Simulation summary

| Compound | Space group | Case | Theory | Result | experiment |
|---|---|---|---|---|---|
| In$_{4}$Al$_{3}$P$_{6}$Sb | #8 | - | HSE06 hybrid DFT | atomic volume 24 Å3/atom | - |
| BaCu2P2Se6 | P-1 | - | r²SCAN+rVV10 | DOS-weighted average of E − E$_{VBM}$ over occupied Se 4p states -2.84 eV | - |
| Y$_{8}$NiZn$_{2}$ | #12 | - | r2SCAN meta-GGA | stiffness matrix element C$_{44}$ 36.7 GPa; stiffness matrix element C$_{55}$ 8.3 GPa; stiffness matrix element C$_{66}$ 38.0 GPa; stiffness matrix element C$_{15}$ 1.0 GPa; stiffness matrix element C$_{25}$ 0.9 GPa; stiffness matrix element C$_{35}$ -7.5 GPa | - |
| La$_{5}$InTe$_{4}$ | #87 | point defect Se$_\text{Te}$, 1/16 substitution | GGA-PBEsol | average DOS within approximately ±0.4 eV of the Fermi level 0.557 states/eV per atom | - |
| Ag$_{2}$WO$_{4}$ | #58 | - | r2SCAN meta-GGA | heat of formation -1.4 eV/atom | Ag2WO4 (phase not stated): formation enthalpy -221.2 kcal/mol, or -1.37 eV/atom (298 K) |
| TlV$_{2}$O$_{6}$ | #12 | - | r2SCAN meta-GGA | per-atom electron population of the occupied Tl(6s) states 1.2; Tl 6s-band center vs. E$_{F}$ (occupied states) -4.20 eV; per-atom electron population of the occupied Tl(6p) states 0.6; Tl 6p-band center vs. E$_{F}$ (occupied states) -4.90 eV; per-atom electron population of the occupied V(3d) states 2.9; V 3d-band center vs. E$_{F}$ (occupied states) -4.92 eV | - |
| TaNiGa | #216 | biaxial ε$_{∥}$ = +1%, (001) plane | B1WC | theoretical E$_{g}$ 0.7 eV | - |
| KLaSiSe$_{2}$S$_{2}$ | #4 | - | r2SCAN meta-GGA | atomic volume 28 Å3/atom | - |